DFT results

triclinic TcTlHBr₆ (P1) by r2SCAN+rVV10 → antiferromagnetic transition temperature 15 K, magnetic transition temperature (MFA) 23 K, paramagnetic Curie temperature θp -40 K, bandwidth of the spin-wave dispersion 5.5 meV, maximum spin-wave velocity 3.6 km s⁻¹, magnon velocity (minimum) 1.5 km s⁻¹
monoclinic PdAsO₄·H₂O (C2/c) by r2SCAN → antiferromagnetic transition temperature 47 K, magnetic transition temperature (MFA) 208 K, paramagnetic Curie temperature θp -226 K, bandwidth of the spin-wave dispersion 105 meV, maximum spin-wave velocity 64 km s⁻¹, magnon velocity (minimum) 8.6 km s⁻¹
C4H6MnO5 (Pna21) by r2SCAN+U+rVV10 → antiferromagnetic transition temperature 14 K, magnetic transition temperature (MFA) 25 K, paramagnetic Curie temperature θp -26 K, bandwidth of the spin-wave dispersion 2.6 meV, maximum spin-wave velocity 1.4 km s⁻¹, magnon velocity (minimum) 0.79 km s⁻¹
AuGeTeO6 (C2/c) by r2SCAN → antiferromagnetic transition temperature 58 K, magnetic transition temperature (MFA) 141 K, paramagnetic Curie temperature θp -134 K, bandwidth of the spin-wave dispersion 86 meV, maximum spin-wave velocity 84 km s⁻¹, magnon velocity (minimum) 16 km s⁻¹
orthorhombic MgCu₂O₄ (Cmcm) by r2SCAN → antiferromagnetic transition temperature 454 K, magnetic transition temperature (MFA) 754 K, paramagnetic Curie temperature θp -457 K, bandwidth of the spin-wave dispersion 279 meV, maximum spin-wave velocity 95 km s⁻¹
tetragonal Mo₂LaCaO₈ (I-4) by r2SCAN+U → antiferromagnetic transition temperature 2.6 K, magnetic transition temperature (MFA) 5.5 K, paramagnetic Curie temperature θp -3.3 K
olivine-type GdNaGeO₄ by r2SCAN → antiferromagnetic transition temperature 0.58 K, magnetic transition temperature (MFA) 0.86 K, paramagnetic Curie temperature θp -0.99 K, bandwidth of the spin-wave dispersion 0.067 meV, maximum spin-wave velocity 0.031 km s⁻¹, magnon velocity (minimum) 0.02 km s⁻¹
monoclinic CoTl₂F₄ (C2/m) by r2SCAN+U → antiferromagnetic transition temperature 54 K, magnetic transition temperature (MFA) 121 K, paramagnetic Curie temperature θp -125 K [experiment: CoTl2F4 (I4/mmm): Néel temperature 130 K]
tetragonal MoFeSbO₆ (P4₂nm) by r2SCAN+U → antiferromagnetic transition temperature 64 K, magnetic transition temperature (MFA) 97 K, paramagnetic Curie temperature θp -0.84 K, bandwidth of the spin-wave dispersion 60 meV, maximum spin-wave velocity 3.8 km s⁻¹, magnon velocity (minimum) 3.0 km s⁻¹
triclinic CrInF₃ (P-1) by r2SCAN+U+rVV10 → antiferromagnetic transition temperature 92 K, magnetic transition temperature (MFA) 482 K, paramagnetic Curie temperature θp -541 K, bandwidth of the spin-wave dispersion 43 meV, maximum spin-wave velocity 17 km s⁻¹, magnon velocity (minimum) 4.2 km s⁻¹
orthorhombic Gd₃BS₆ (Cmc2₁) by r2SCAN → antiferromagnetic transition temperature 3.0 K, magnetic transition temperature (MFA) 5.2 K, paramagnetic Curie temperature θp -6.0 K
cubic CrIn₃F₆ (Fm-3m) by r2SCAN+U → antiferromagnetic transition temperature 1.9 K, magnetic transition temperature (MFA) 3.2 K, paramagnetic Curie temperature θp -9.9 K, bandwidth of the spin-wave dispersion 1.1 meV
rhombohedral Mn₂HgCs₃Cl₉ (R-3m) by r2SCAN+U+rVV10 → antiferromagnetic transition temperature 24 K, magnetic transition temperature (MFA) 72 K, paramagnetic Curie temperature θp -82 K
monoclinic chromium thiophosphate (C2/m) by r2SCAN+rVV10 → antiferromagnetic transition temperature 35 K, magnetic transition temperature (MFA) 107 K, paramagnetic Curie temperature θp 107 K, bandwidth of the spin-wave dispersion 40 meV [experiment: Néel temperature 36 K (bulk, A-type, approximate)]
orthorhombic MoBaO₃ (C222₁) by r2SCAN → antiferromagnetic transition temperature 243 K, magnetic transition temperature (MFA) 348 K, bandwidth of the spin-wave dispersion 203 meV, maximum spin-wave velocity 58 km s⁻¹
tetragonal MoHfGaO₆ (P4₂nm) by r2SCAN+U → antiferromagnetic transition temperature 13 K, magnetic transition temperature (MFA) 23 K, paramagnetic Curie temperature θp -28 K, bandwidth of the spin-wave dispersion 14 meV, maximum spin-wave velocity 9.1 km s⁻¹, magnon velocity (minimum) 3.5 km s⁻¹
monoclinic TiAg₂F₇ (C2/c) by r2SCAN → antiferromagnetic transition temperature 14 K, magnetic transition temperature (MFA) 308 K, paramagnetic Curie temperature θp 306 K, bandwidth of the spin-wave dispersion 637 meV, maximum spin-wave velocity 2.9 km s⁻¹
Bi2MoSbO8 (Cmmm) by r2SCAN+U → antiferromagnetic transition temperature 11 K, magnetic transition temperature (MFA) 27 K, paramagnetic Curie temperature θp -26 K, bandwidth of the spin-wave dispersion 15 meV, maximum spin-wave velocity 13 km s⁻¹
rhombohedral OsTlF₆ (R-3m) by r2SCAN → antiferromagnetic transition temperature 2.9 K, magnetic transition temperature (MFA) 7.1 K, paramagnetic Curie temperature θp -14 K